{"compound": "C6H4Cl3CsN2O3 (110)", "space_group": "P2_1/m", "system": "a half-occupied layer of H termination above 2 H, N, O, a half-occupied layer of H and OCl, from the bulk band edges", "method": "r2SCAN+rVV10", "surface ionization energy [eV]": 5.29}
{"compound": "cubic cesium silver antimony chloride (110)", "system": "a half-occupied layer of Cl termination above Cs2AgSbCl2, from the bulk band edges", "method": "r2SCAN+rVV10", "surface ionization energy [eV]": 5.72}
{"compound": "SiO2 (silica)", "space_group": "C2/m", "system": "(130) surface, O termination above Si, from the bulk band edges", "method": "r2SCAN", "surface ionization energy [eV]": 8.56, "observed": "SiO2 (amorphous): surface ionisation energy 9.4 eV"}
{"compound": "eitelite Na2Mg(CO3)2 (01-12)", "system": "O termination above Na, from the bulk band edges", "method": "HSE06", "surface ionization energy [eV]": 7.21}
{"compound": "pyrite-type magnesium ditelluride (100)", "method": "r2SCAN+rVV10", "surface ionization energy [eV]": 5.29}
{"compound": "Cu2ZnSiS4 (copper zinc silicon sulfide)", "space_group": "Pc", "system": "(010) surface, CuZnS2 termination above SiS, from the bulk band edges", "method": "r2SCAN", "surface ionization energy [eV]": 5.39}
{"compound": "chalcopyrite AgAlSe2", "space_group": "I-42d", "system": "(110) surface", "method": "r2SCAN+rVV10", "surface ionization energy [eV]": 6.11}
{"compound": "AgMoO2(PO4)", "space_group": "P2_1/c", "system": "(001) surface, Ag (out of AgO2) termination above a half-occupied layer of O, O, 2 O (out of AgO2) and AgMo2OP, from the bulk band edges", "method": "r2SCAN", "surface ionization energy [eV]": 6.66}